Q: What does PBEsol give for B2 NiAl [Pm-3m]?
A: The unit cell volume is 23.45 Å³, the number of atoms in the cell is 2 and the volume per atom is 11.72 Å³.

Q: What does r2SCAN give for Ni4ZrB [P6/mmm]?
A: The unit cell volume is 137.6 Å³ and the number of formula units Z is 2.

Task: estimate the r²SCAN+rVV10 result for SnPbTe2 [P4/mmm].
Answer: unit cell volume 132.0 Å³ and number of formula units Z 1

Task: estimate the r²SCAN+rVV10 result for NiCa2O3Br [P4/nmm].
Answer: unit-cell volume (Z = 2) 205.2 Å³

Task: estimate the PET-OMat-S (machine-learned potential) result for CaZrO3 [R-3].
Answer: volume of the conventional unit cell (hexagonal axes) 419.0 Å³ and number of atoms in the cell 30

Task: estimate the RPBE result for Hg3ZnTe4 [P-43m].
Answer: unit cell volume (8 atoms) 292.1 Å³

Task: estimate the PBEsol result for boron nitride (BN) [F-43m].
Answer: unit cell volume 46.96 Å³ and number of atoms in the cell 8

Q: What does r2SCAN give for Pb5S2Te3 [R-3m]?
A: The unit-cell volume (hexagonal axes, 30 atoms) is 940.4 Å³.